Simulation summary

| Compound | Functional | Conventional cell volume [Å³] | Number of formula units Z |
|---|---|---|---|
| tetragonal barium metaplumbate | HSE06 hybrid DFT | 310.4 | 4 |